{"formula": "Li3ReH6", "sg": "Cmc21", "xc": "r2SCAN", "electron density of states mass [m_e]": 1.0, "effective density of conduction states at 300 K [per cm³]": 2.5e+19, "distance to the next conduction band [eV]": 1.20, "hole mass [m_e]": 5.5, "hole density of states mass [m_e]": 8.5, "effective density of valence states at 300 K [per cm³]": 6.2e+20}
{"formula": "barium cuprate", "sg": "#63", "xc": "r2SCAN+U+rVV10", "density [g/cm³]": 5.95, "energy above competing phases [meV/atom]": -16}
{"formula": "LuCoO3 perovskite", "sg": "Pnma", "xc": "r2SCAN", "r2SCAN gap without the coupling [eV]": 1.15}
{"formula": "TiMoSi4", "sg": "C2/m", "case": "(001) surface, 21.2 Å film", "xc": "HSE03", "work function [eV]": 4.3}
{"formula": "amorphous silicon phosphorus potassium oxide (P/(Si+P+K) = 0.2, K/(Si+P+K) = 0.12)", "xc": "r2SCAN+rVV10", "remark": "a learned potential made the glass", "electronic dielectric constant": 2.20, "static dielectric constant": 4.88}
{"formula": "BaRhO3", "sg": "P63/mmc", "xc": "HSE06", "calculated band gap [eV]": 0.0}
{"formula": "BaMgAu2Sn", "sg": "I-4m2", "xc": "r2SCAN", "remark": "metallic, and in good metals electrons carry most of the heat", "bulk over shear modulus": 2.85, "longitudinal sound speed [km/s]": 3.20, "transverse sound speed [km/s]": 1.56, "mean sound speed [km/s]": 1.76, "Debye temperature [K]": 177, "minimum lattice thermal conductivity [W/(m K)]": 0.41}
{"formula": "TiCuGa₂", "sg": "#123", "xc": "r2SCAN", "bulk modulus [GPa]": 131}